Simulation summary

We ran SevenNet-l3i5 (machine-learned potential) on ScCuO2 [C2/m] and found that its volume of the unit cell (8 atoms) is 104.3 Å³.
When barium lithium silicide (BaLiSi) [P63/mmc] is calculated with BLYP, the volume of the unit cell (6 atoms) is 183.9 Å³.
When germanium(IV) sulfide [P42/nmc] is calculated with rev-vdW-DF2, the volume of the unit cell (6 atoms) is 133.8 Å³ and the volume per atom is 22.30 Å³.
We ran PET-OMat-S (machine-learned potential) on the Ta-Cu compound Ta5Cu [P-1] and found that its volume of the unit cell is 104.3 Å³ and its number of formula units Z is 1.
When Ba8As4SeS [F-43m] is calculated with r2SCAN, the volume of the unit cell (56 atoms) is 2524 Å³ and the volume per atom is 45.07 Å³.
When Cd3HgSe3Te [P3m1] is calculated with r2SCAN, the volume of the unit cell is 244.0 Å³ and the number of formula units Z is 1.
We ran r2SCAN on ferroelectric orthorhombic hafnium dioxide and found that its volume of the unit cell is 133.5 Å³ and its number of atoms in the cell is 12.
We ran r²SCAN+rVV10 on Ga5P3Se3 [Pmc21] and found that its volume of the unit cell is 486.9 Å³, its number of formula units Z is 2 and its volume per atom is 22.13 Å³.